{"formula": "Na3CdOF3", "sg": "P4/mmm", "xc": "an optimally tuned hybrid (PBE-based, with a spin-orbit correction)", "computed difference between the minimum direct gap and the fundamental gap with the optimally tuned hybrid functional [eV]": 2.09}
{"formula": "YBO3", "sg": "Cmcm", "xc": "an optimally tuned hybrid (PBE-based, with a spin-orbit correction)", "computed difference between the minimum direct gap and the fundamental gap with the optimally tuned hybrid functional [eV]": 0.04}
{"formula": "AgZn2AlTe4", "sg": "I-42m", "xc": "an optimally tuned hybrid (PBE-based, with a spin-orbit correction)", "computed difference between the minimum direct gap and the fundamental gap with the optimally tuned hybrid functional [eV]": 0.00}
{"formula": "CuBe2GaTe4", "sg": "I-42m", "xc": "an optimally tuned hybrid (PBE-based, with a spin-orbit correction)", "computed difference between the minimum direct gap and the fundamental gap with the optimally tuned hybrid functional [eV]": 0.70}